Calculated properties

When iron diboride [P6/mmm] is calculated with DFT (r2SCAN), the unit cell volume (Z = 1) is 22.41 Å³ and the volume per atom is 7.470 Å³.

We ran DFT (r2SCAN) on Li9Al4 [C2/m] and found that its cell volume V (26 atoms) is 435.0 Å³.

When YAc₂V₂N₆ [I4/mmm] is calculated with DFT (r2SCAN), the cell volume (Z = 2) is 304.7 Å³ and the volume per atom is 13.85 Å³.

We ran PET-OMat-S (machine-learned potential) on Mg₂LaZn₃ [P6/mmm] and found that its volume of the conventional unit cell (6 atoms) is 124.3 Å³.

We ran PET-OMat-S (machine-learned potential) on Sc₂Ta₂Al₃ [P6/mmm] and found that its conventional cell volume is 128.5 Å³, its number of formula units Z is 1 and its volume per atom is 18.36 Å³.

We ran DFT (r2SCAN) on BaTh(PO₄)₂ [C2/c] and found that its unit cell volume (Z = 4) is 650.4 Å³.

We ran DFT-LDA on gallium selenide [P6₃/mmc] and found that its unit cell volume is 78.86 Å³ and its number of atoms in the cell is 4.

When Sc₂InAl₃N₆ [P3m1] is calculated with PET-MAD-S 1.6 (machine-learned potential), the cell volume is 119.7 Å³ and the number of atoms in the cell is 12.